In experiments on ZnGa2Se4 (I-4), the density is 5.21 g/cm³ (defect chalcopyrite, structure type marked uncertain) and a = 5.496, c = 10.99 Å (defect chalcopyrite, 298 K, structure uncertain). At the DFT (PBEsol) level, defect chalcopyrite ZnGa2Se4 shows a D_calc of 5.252 g/cm³, a nearest-neighbor distance averaged over all atoms of 2.427 Å, a cell length a of 5.505 Å, a cell parameter along the c axis of 10.87 Å and an avg. distance from Ga to its 4 NNs of 2.424 Å.

At the DFT (r2SCAN) level, Sr2Pt6SiAs (space group No. 166) shows an imaginary dielectric function ε_2 (interband only) at 3 eV of 12 and an imaginary dielectric function ε_2 (interband only) at 5 eV of 4.9.

According to r²SCAN+rVV10 shifted to the HSE06 gap, CsAg2YBr6 (space group R3) has a direct absorption edge (α = 1 μm⁻¹) of 4.08 eV, a computed offset of the absorption onset above the band gap of 0.89 eV, a direct absorption edge (α = 10 μm⁻¹) of 4.28 eV, an α_dir(589 nm) of 0.00 per μm and a η_max of an ideal 0.5 μm thick solar cell (direct transitions only) of 0.3 %.

At the HSE06, with r²SCAN's spin-orbit correction level, KNaSb2O6 (space group No. 148) (wavelength: 248, thickness: 2000, diameter: 50, bias: 3, gap: HSE06, bands: semilocal) shows a computed absorber energy bandgap (E_g) in the photodiode of 3.99 eV.